formula; symmetry; case; method; result
Ba9Sb3N2; No. 164; -; r2SCAN+rVV10; spin contribution to the total magnetic moment with SOC 1.00 μB per formula unit
Al3PSb2; No. 44; under biaxial strain of +1.5% in the (001) plane; DFT-PBEsol; "lowest q = 0 optical phonon frequency ν_opt (minus sign if imaginary) 64.57 cm⁻¹; direction-averaged lattice contribution to the thermal conductivity at room temperature 28.63 W/mK; mean phonon thermal conductivity κ_ph at room temperature, excluding phonon-isotope scattering 29.31 W/mK"
Fe15O16; P1; -; r2SCAN+U; magnetic moment 0.1 Bohr magnetons per atom
CsK2TlCl4; No. 10; -; r2SCAN with spin–orbit coupling; "valence-band spin splitting Δ_v 0.00 meV; valence-band spin-splitting coefficient α 0.00 eV Å; SOC-induced conduction-band spin splitting 0.00 meV; conduction-band spin-splitting coefficient α 0.00 eV Å"
MgZrRhIn; No. 216; -; LDA+SOC; lowest q = 0 optical phonon frequency ν_opt (minus sign if imaginary) 149.4 cm⁻¹
Sc6Ir2O; No. 225; -; DFT-r2SCAN; volume 18 Å^3/atom
CaB4; P4/mbm; -; DFT-r2SCAN; N(E_F) 0.13 per eV per atom
CaBe2(PO4)2; No. 14; -; DFT-r2SCAN; "K/μ 1.70; longitudinal acoustic velocity 7.59 km/s; speed of sound (transverse waves) 4.36 km/s; mean sound speed 4.84 km/s; θ_D 649 K; κ_min 1.8 W/mK"